crystal  symmetry  theory  result
monoclinic Ca3N6PuU2  C2/m, No. 12  r²SCAN  distance to the convex hull 44 meV atom⁻¹; crystal binding energy relative to isolated atoms 5.63 eV per atom; DOS at E_F 0.36 per eV per atom; unrenormalised electronic heat capacity coefficient 10.2 mJ/(mol K²); density ρ 8.39 g/cm3; formation energy with SOC -1.562 eV per atom
NiCr3(SO4)6  R3  r2SCAN+U  phonon entropy at 50 K 34 J/(mol K); phonon entropy at 100 K 133 J/(mol K); phonon entropy at 200 K 347 J/(mol K); phonon entropy at 298 K 537 J/(mol K); phonon entropy at 600 K 983 J/(mol K); phonon entropy at 1000 K 1370 J/(mol K)
rhombohedral In2NTi2  R-3m, No. 166  r2SCAN+DMFT at 600 K with a fixed double counting  magnetic-ion character at the poorer band edge in DMFT, set to 0 if gapless or if a wide band determines the gap 0.00 %; electronic heat capacity coefficient by DMFT 7.5 mJ/(mol K²)
tetragonal AgScY  I4mm, No. 107  r²SCAN  distance to the convex hull 58 meV atom⁻¹; crystal binding energy relative to isolated atoms 3.83 eV per atom; DOS at E_F 0.72 per eV per atom; unrenormalised electronic heat capacity coefficient 5.10 mJ/(mol K²); density ρ 5.52 g/cm3